Calculations on In2Mg2Se5 (space group P-3m1) with r2SCAN+rVV10 yield a lattice strain on going from bulk to free-standing monolayer of 0.0 %, a repeat distance per layer in the bulk of 16.43 Å and a minimum interatomic separation between neighbouring layers of 3.92 Å.

Calculations on TiSb3S8 (space group R-3m) with r2SCAN+rVV10 yield a lattice strain on going from bulk to free-standing monolayer of 0.0 %, a repeat distance per layer in the bulk of 5.92 Å and a minimum interatomic separation between neighbouring layers of 3.56 Å.